DFT results

crystal & symmetry & system & method & atomic volume [Å3/atom] \\
\hline
Zn2Ba2As2O & P-4m2, tetragonal & - & r2SCAN+rVV10 & 23.2 \\
Pu2LiCs3Cl9 & P-3m1, trigonal & - & r2SCAN+rVV10 & 30.9 \\
Hg2MgRb3F9 & P-3m1, trigonal & - & r2SCAN & 16.6 \\
LuAg6O8Cl & Fm-3m & - & r2SCAN & 15.0 \\
In3MgSr & I-4m2, tetragonal & - & BEEF-vdW & 29.6 \\
Ti4N3SO & Cm & - & PET-OMat-S (machine-learned potential) & 12.0 \\
GdCrTeO6 & P-31c & - & r2SCAN+U & 12.6 \\
MnPbNa2P2O8 & P-3m1, trigonal & - & r2SCAN & 12.2 \\
beta1-AlCu3 & Fm-3m, cubic & +1% axial strain in the [001] direction & PBEsol & 12.0 \\
Zr6In5Al & Immm & - & r2SCAN & 21.5 \\
Sc3GeN & Pm-3m, cubic & under 12 GPa & LDA & 14.4 \\
AuAgCs4As2 & C2/m, monoclinic & - & r2SCAN+rVV10 & 35.3 \\